Computed values

r2SCAN meta-GGA predicts that Al5 Be2 Ga1 N10 Si2 in P21, No. 4 has a cohesive energy of 5.69 eV atom⁻¹. r2SCAN meta-GGA predicts that the radium cadmium ruthenium oxide Ra2CdRuO6 in Fm-3m, No. 225 has a V_zz at the Ra nucleus of -5.53 ×10²¹ V/m², an EFG asymmetry parameter η at the Ra site of 0.00, a V_zz at the Cd nucleus of -0.55 ×10²¹ V/m², an EFG asymmetry parameter η at the Cd site of 0.01, a V_zz at the Ru nucleus of -6.91 ×10²¹ V/m² and an EFG asymmetry parameter η at the Ru site of 0.00.